Task: estimate the r2SCAN result for Ga4Sc2Zr (#139).
Answer: quadrupole coupling size (Zr) 56.2 MHz, highest NQR line (Zr) 16.9 MHz, field gradient Vzz (Ga) 6.95 ×10²¹ V/m², field gradient's asymmetry (Ga) 0.71, quadrupole coupling size (Ga) 28.7 MHz and highest NQR line (Ga) 15.5 MHz

Task: estimate the r2SCAN result for Ir2La4Sb (#63).
Answer: electrons per atom (filled shells, Sb 5s) 1.5, band centre from the Fermi level (filled shells, Sb 5s) -9.01 eV, electrons per atom (filled shells, Sb 5p) 3.8 and band centre from the Fermi level (filled shells, Sb 5p) -2.19 eV

Q: What does r2SCAN give for AlPtY (#62)?
A: The unscreened plasma energy of free electrons is 3.57 eV, the least unscreened plasma energy over polarisations is 2.86 eV, the lowest plasmon is 15.09 eV, the plasmonic quality −ε1/ε2 at 633 nm is 0.18, the sunlight absorbed by an opaque piece is 42 % and the daylight through a 10 nm film is 31 %.

Q: What does Boltzmann equation in r2SCAN give for mullite-type Al4Bi2O9?
A: The share of the lattice thermal conductivity that is tunnelling between modes at 300 K by the Boltzmann equation in r2SCAN is 5.60 %, the ratio of the best direction's lattice thermal conductivity to the worst's at 300 K by the Boltzmann equation in r2SCAN is 1.20, the lattice thermal conductivity in its worst direction at 300 K by the Boltzmann equation in r2SCAN is 7.89 W/(m K), the mean width of the phonons, as a share of their frequency, at 300 K by the Boltzmann equation in r2SCAN is 1.24 % and the mean lattice thermal conductivity in r2SCAN at 300 K is 8.9 W/(m K).

Task: estimate the r2SCAN+rVV10 result for Bi5Ca2La (#139).
Answer: absorption of a small sphere in water (400 to 700 nm) 16 μm²/μm³ and absorption of a small sphere in water (700 to 1350 nm) 6.1 μm²/μm³

Q: What does r2SCAN give for Hg4STe3Ti2 (#164)?
A: The density is 8.10 g/cm³, the energy above competing phases is 53 meV/atom, the cohesive energy is 2.67 eV/atom and the states at Fermi level is 0.30 per eV per atom.

Task: estimate the r2SCAN result for Co6Ga5Ge (#65).
Answer: bulk modulus 187 GPa

Task: estimate the r2SCAN result for Mg3O8Ta2 (#15) (for T = 300 K).
Answer: lattice thermal conductivity 5.3 W/(m K), isotopically pure lattice thermal conductivity 5.3 W/(m K), lattice thermal conductivity in 100 nm grains 3.4 W/(m K), lattice thermal diffusivity 2.1 mm²/s, isochoric heat capacity 2.47 MJ/(m³ K) and heat capacity weighted anharmonic linewidth percent of frequency 1.9

Q: What does r2SCAN give for Al4GaPt (#123)?
A: The density of states within about 0.2 eV of the Fermi level is 0.251 states/eV per atom, the Drude plasma energy (mean over directions) is 5.492 eV, the Drude plasma energy (in the basal plane) is 5.684 eV, the Drude plasma energy (along c) is 5.085 eV, the resistivity times mean free path, ρλ (mean over directions) is 15.60 10⁻¹⁶ Ω m² and the resistivity times mean free path, ρλ (in the basal plane) is 14.42 10⁻¹⁶ Ω m².

Q: What does r2SCAN+rVV10 give for Pt (111) [Fm-3m]/NiSi2 (111) [Fm-3m]?
A: The work of separation is 4.07 J/m², the shortest distance across is 2.24 Å and the contact potential is 1.19 eV.

Q: What does r2SCAN-L give for MoPd4 (#87) ((001) plane strained biaxially by +3%)?
A: The volume is 15.4 Å³/atom.

Q: What does r2SCAN with HSE06 band edges give for the point defect As_S in LaPS (#62) (4c site (0.01, 0.25, 0.31), most favorable growth conditions for this defect)?
A: The formation energy with Fermi level at valence band top (charge +1) is 1.02 eV, the formation energy with Fermi level at valence band top (charge 0) is 1.24 eV and the formation energy with Fermi level at valence band top (charge -1) is 1.52 eV.

Q: What does MACE-MPA-0 (machine-learned potential) give for a (010)-oriented Al3Y3Zn2 surface (#63) (10.5-Å-thick slab)?
A: The surface energy is 1.03 J/m2.

Q: What does PET-OMAD-S (machine-learned potential) give for MgPb2S5Sn2 (#166)?
A: The energy of formation is -0.67 eV/atom.

Q: What does r2SCAN+U give for FeO6PoY (#163)?
A: The field gradient Vzz (Y) is -1.51 ×10²¹ V/m², the field gradient's asymmetry (Y) is 0.00, the field gradient Vzz (Fe) is 1.82 ×10²¹ V/m², the field gradient's asymmetry (Fe) is 0.00, the field gradient Vzz (Po) is 6.81 ×10²¹ V/m² and the field gradient's asymmetry (Po) is 0.00.

Q: What does PET-OMat-S (machine-learned potential) give for Ru2Mo2Si3Ge (P4mm)?
A: The shear modulus (Hill average) is 70.33 GPa, the Young's modulus (Hill average) is 189.7 GPa, the elastic constant C11 is 317.6 GPa, the elastic constant C12 is 157.3 GPa, the elastic constant C13 is 152.4 GPa and the elastic constant C33 is 321.9 GPa.

Q: What does r2SCAN+rVV10 give for C18H24Au2Cl2N8P2 (#2)?
A: The mean Bader basin volume (Au) is 30.2 Å³, the mean Bader basin volume (C) is 10.3 Å³, the mean Bader basin volume (P) is 8.9 Å³, the mean Bader basin volume (N) is 14.3 Å³, the mean Bader basin volume (H) is 6.1 Å³ and the mean Bader basin volume (Cl) is 31.9 Å³.

Task: estimate the r2SCAN+rVV10 result for C14H18N4O2S2Si (#5).
Answer: density 1.45 g/cm³

Q: What does r2SCAN give for NNp2OP (#156)?
A: The energy above hull is 0.0 meV/atom, the cohesive energy is 6.12 eV/atom, the density is 10.53 g/cm³ and the formation energy with spin-orbit coupling is -2.181 eV/atom.

Q: What does r2SCAN+rVV10 give for Cl6Hg3S2Zr (#164)?
A: The hole mass (in the ab plane) is 1.8 m_e and the hole mass (along c) is 1.6 m_e.

Task: estimate the r2SCAN result for MoRb4S4 (#215) (sheared by +1.2% between the [110] and [001] axes).
Answer: hole mass (harmonic mean over directions) 2.344 m_e, largest spin moment on one atom 1.475 μB, energy relative to the unstrained cell 0.126 meV/atom and shear stress 0.083 GPa

Q: What does r2SCAN+rVV10 give for ClF2In3 (#146)?
A: The volume is 23.5 Å³/atom.

Task: estimate the r2SCAN+U+rVV10 result for Ni(NO3)2·4H2O (#2).
Answer: shear modulus 13.9 GPa, Young's modulus 36.5 GPa, Poisson ratio 0.31, density 2.36 g/cm³, hydrostatic bulk modulus 28.7 GPa and universal anisotropy index 1.6

Task: estimate the HSE06 result for AgAlP2S6 (#43).
Answer: computed least direct gap 3.16 eV and computed band gap with spin-orbit coupling 3.15 eV

Task: estimate the r2SCAN result for PSbTiZr (#187).
Answer: mean Bader charge (Zr) 1.58 e, mean Bader charge (Ti) 1.40 e, mean Bader charge (Sb) -1.16 e and mean Bader charge (P) -1.82 e

Q: What does PBEsol give for Ag2GeSe2Te (#44)?
A: The elastic Debye temperature is 174.7 K.

Q: What does PBEsol+U give for Ba2Cu2CrF12 (P-1)?
A: The highest polar longitudinal frequency is 668 cm-1.

Q: What does r2SCAN+U shifted to the HSE06 gap give for La3O7U (#63)?
A: The refractive index at long wavelengths is 2.02, the electronic permittivity is 4.07, the refractive index at 589 nm is 2.06, the birefringence at long wavelengths is 0.051, the birefringence at 589 nm is 0.053 and the Abbe number is 36.

Task: estimate the r2SCAN+rVV10, corrected for spin-orbit coupling result for gamma-Ag2WO4 (Fd-3m).
Answer: energy of formation -1.39 eV/atom
In the lab, Ag2WO4 (phase not stated) shows a formation enthalpy of -221.2 kcal/mol (298 K).

Q: What does r2SCAN+rVV10 give for LaMg3As3 (R-3) (remark: without LO-TO splitting)?
A: The top optical phonon is 310 cm-1.

Q: What does HSE06 give for the random-alloy phase of Cu2ZnGeTe3.75S0.25 (#82)?
A: The gaps to the conduction edge at other points (zone-boundary point k = (0, 0, 1)) is 0.97 eV.

Task: estimate the r2SCAN+rVV10 shifted to the HSE06 gap result for BrHSeTi (#160).
Answer: computed onset above band gap 0.36 eV, onset of direct absorption at 10 per μm 2.19 eV, direct absorption at 589 nm 0.00 per μm and efficiency of an ideal solar cell 0.5 μm thick by direct absorption 15.5 %